Calculated properties

* CaOs2As2 (I4/mmm): PET-OMat-S (machine-learned potential) C44 37.77 GPa, VRH Poisson's ratio 0.257, polycrystalline longitudinal sound velocity 3.781 km s⁻¹, shear sound speed (polycrystalline) 2.164 km s⁻¹, elastic-constant Debye temperature T_D 269.4 K
* CaMgS2 (P4/mmm): PET-MAD-S 1.6 (machine-learned potential) C44 40.46 GPa, VRH Poisson's ratio 0.221, polycrystalline longitudinal sound velocity 7.066 km s⁻¹, shear sound speed (polycrystalline) 4.230 km s⁻¹, elastic-constant Debye temperature T_D 508.4 K
* Ti2Pt2Cu2InAl (P-4m2): MACE-MPA-0 (machine-learned potential) C44 86.33 GPa, VRH Poisson's ratio 0.366, polycrystalline longitudinal sound velocity 4.578 km s⁻¹, shear sound speed (polycrystalline) 2.106 km s⁻¹, elastic-constant Debye temperature T_D 284.4 K
* Ag4Pt (R-3m): MACE-MPA-0 (machine-learned potential) C44 24.55 GPa, VRH Poisson's ratio 0.354, polycrystalline longitudinal sound velocity 3.597 km s⁻¹, shear sound speed (polycrystalline) 1.711 km s⁻¹, elastic-constant Debye temperature T_D 221.9 K
* MgCu2SnTe4 (I-42m): PET-OMAD-S (machine-learned potential) C44 20.96 GPa, VRH Poisson's ratio 0.345, polycrystalline longitudinal sound velocity 3.501 km s⁻¹, shear sound speed (polycrystalline) 1.702 km s⁻¹, elastic-constant Debye temperature T_D 184.4 K
* In6P3AsSb2 (P3m1): PET-OMat-S (machine-learned potential) C44 20.00 GPa, VRH Poisson's ratio 0.295, empirically predicted hardness H_V 3.324 GPa, polycrystalline longitudinal sound velocity 3.874 km s⁻¹, shear sound speed (polycrystalline) 2.090 km s⁻¹, elastic-constant Debye temperature T_D 223.0 K
* LaTaSi3 (P63/mmc): PET-OMAD-S (machine-learned potential) C44 59.11 GPa, VRH Poisson's ratio 0.264, polycrystalline longitudinal sound velocity 5.503 km s⁻¹, shear sound speed (polycrystalline) 3.117 km s⁻¹, elastic-constant Debye temperature T_D 388.3 K
* VNi3 (P63/mmc): SevenNet-l3i5 (machine-learned potential) C44 38.28 GPa, VRH Poisson's ratio 0.386, polycrystalline longitudinal sound velocity 5.604 km s⁻¹, shear sound speed (polycrystalline) 2.415 km s⁻¹, elastic-constant Debye temperature T_D 364.7 K
* ScPtAu2 (P4/mmm): SevenNet-0 (machine-learned potential) C44 21.75 GPa, VRH Poisson's ratio 0.423, polycrystalline longitudinal sound velocity 3.399 km s⁻¹, shear sound speed (polycrystalline) 1.242 km s⁻¹, elastic-constant Debye temperature T_D 161.9 K
* ReRu3 (P63/mmc): DFT (PBEsol) C44 218.2 GPa, VRH Poisson's ratio 0.245, polycrystalline longitudinal sound velocity 6.652 km s⁻¹, shear sound speed (polycrystalline) 3.866 km s⁻¹, elastic-constant Debye temperature T_D 535.3 K
* MgSr (Pm-3m): HSE06 hybrid DFT C44 19.03 GPa, polycrystalline longitudinal sound velocity 3.737 km s⁻¹, shear sound speed (polycrystalline) 2.135 km s⁻¹, elastic-constant Debye temperature T_D 211.1 K
* BeCd4SeTe4 (R3m): PET-OMAD-S+D3(BJ) (machine-learned potential) C44 13.09 GPa, VRH Poisson's ratio 0.360, polycrystalline longitudinal sound velocity 3.418 km s⁻¹, shear sound speed (polycrystalline) 1.599 km s⁻¹, elastic-constant Debye temperature T_D 173.7 K